Computed values

At the r²SCAN level, SrPd2Al3 [P6/mmm] shows a shear modulus of elasticity of 46.3 GPa, an elastic modulus (E) of 120 GPa, a lateral contraction ratio ν of 0.30, a ρ of 5.62 g/cm3, a bulk modulus of elasticity of 97.4 GPa and an A$_{U}$ of 0.15.

According to r²SCAN+rVV10, cubic GeP [Fm$\bar{3}$m] has a shear modulus of elasticity of 71 GPa and an elastic modulus (E) of 172 GPa.

According to r²SCAN, Hf4InC3 [P63/mmc] has a shear modulus of elasticity of 132 GPa, an elastic modulus (E) of 315 GPa, a lateral contraction ratio ν of 0.20, a ρ of 11.9 g/cm3, a bulk modulus of elasticity of 173 GPa and an A$_{U}$ of 0.07.

According to r²SCAN, Mg3Pd4Ga4 [Immm] has a shear modulus of elasticity of 21.2 GPa, an elastic modulus (E) of 59.4 GPa, a lateral contraction ratio ν of 0.40, a ρ of 7.02 g/cm3, a bulk modulus of elasticity of 93.3 GPa and an A$_{U}$ of 3.5.